DFT results

crystal, symmetry, method, states at the Fermi level [per eV per atom]
Al4IrPd, "C2/m, No. 12", r²SCAN, 0.19
Fe3GeZr2, "P63/mmc, No. 194", r²SCAN, 0.45
Al2Co2FeIrMn2, "P-4m2, No. 115", r²SCAN, 0.46
Cu3La2Zn, "Fmmm, No. 69", r²SCAN, 0.60
AuPd9Te2, "P4/mmm, No. 123", r²SCAN, 0.59
Mn4RhTa5, "P4/mmm, No. 123", r²SCAN, 0.37
Pd4InAl3, R-3m, r²SCAN, 0.32
NiPt, R-3m, r²SCAN, 0.61
Ge2LaRu, "Pnma, No. 62", r²SCAN, 0.48
BaGeRh2Sn, "I4mm, No. 107", r²SCAN, 0.25
CuFeHf4, "P4/mmm, No. 123", r²SCAN, 0.71
Ag4Au8Ba, "I4/mmm, No. 139", r²SCAN, 0.20